r2SCAN+U run on Sr2Ni(BO3)2 in C2/m finished: formation energy = -2.77 eV/atom
r2SCAN with HSE06 band edges run on wurtz-kesterite copper zinc silicon sulfide, interstitial hydrogen atom (H_i) finished: zero phonon line (hole capture at charge 0) = 1.53 eV, relaxation energy (hole capture at charge 0) = 1.02 eV
r2SCAN+U run on K5Ce2(SO4)6·H2O in Cc, No. 9 finished: mean Bader basin volume (K) = 19.3 Å³, mean Bader basin volume (Ce) = 15.8 Å³, mean Bader basin volume (H) = 2.1 Å³, mean Bader basin volume (S) = 3.5 Å³, mean Bader basin volume (O) = 15.9 Å³
r2SCAN with HSE06 band edges run on Al2Si2O7 in C2/c, No. 15, native oxygen interstitial (O_i) finished: unpaired electrons (charge +1) = 1, unpaired electrons (charge 0) = 0.00, unpaired electrons (charge -1) = 1, unpaired electrons (charge -2) = 0.00
r2SCAN+U run on Cs2RbCoF6 in Immm, No. 71 finished: theoretical band gap = 2.59 eV
r2SCAN+rVV10 run on Cu3Au(111) on TaN-ended Ta2N(11−21) (ε-Fe2N structure) finished: work of separation = 3.15 J/m², work of adhesion (at most twice the metal's surface energy) = 3.15 J/m², contact angle = 21 degrees, spacing = 2.13 Å
r2SCAN meta-GGA run on Y2Ti2O5Se2 in I4/mmm finished: highest polar longitudinal frequency = 1015 cm-1
DFT (PBEsol) run on WPt2 in Cmcm, No. 63, (001) surface plane, d_slab = 11.3 Å finished: surface energy = 2.29 J/m2